Simulation summary

## La11V4O26 [P1]
r2SCAN+U results
volume of the conventional unit cell: 657.2 Å³
number of atoms in the cell: 41

## HgPb3STe3 [Pmm2]
DFT (LDA) results
volume of the conventional unit cell (8 atoms): 240.7 Å³

## Lu5SbBi4 [I4/m]
MACE-MPA-0 (machine-learned potential) results
volume of the conventional unit cell: 590.8 Å³
number of formula units Z: 2

## TaTi [Pm-3m]
DFT (PBE) results
volume of the conventional unit cell: 35.00 Å³
number of atoms in the cell: 2

## cubic PbTiO3 [Pm-3m]
vdW-DF-cx results
volume of the conventional unit cell: 60.55 Å³
number of formula units Z: 1
volume per atom: 12.11 Å³

## InGaAsP [Pmm2]
PET-OMAD-S (machine-learned potential) results
volume of the conventional unit cell: 95.99 Å³
number of formula units Z: 1
volume per atom: 24.00 Å³

## SnGe2S5 [I4_1md]
r2SCAN+rVV10 results
volume of the conventional unit cell (Z = 8): 1574 Å³
volume per atom: 24.59 Å³

## Mg3CdTa2Pd18 [I4mm]
DFT (PBEsol) results
volume of the conventional unit cell (48 atoms): 721.9 Å³